With r2SCAN+rVV10, we obtain for Na3W2O7 (space group Cmc21) a lowest principal plasma energy of 0.60 eV, a plasma frequency anisotropy ω<sub>p</sub>,mid/ω<sub>p</sub>,max along the principal axes of 0.99, a solar absorptivity of a planar surface of 67 %, a T<sub>vis</sub> (daylight, 10 nm thick film) of 96 %, a −ε<sub>1</sub>/ε<sub>2</sub> at 633 nm of 0.00 and a reflectivity at 633 nm of 6 %.

Calculations on Ba<sub>3</sub>Si<sub>4</sub>P<sub>6</sub> (space group P2<sub>1</sub>/m, No. 11) with r2SCAN yield a valence-band separation E<sub>v1</sub> − E<sub>v2</sub> of 0.21 eV.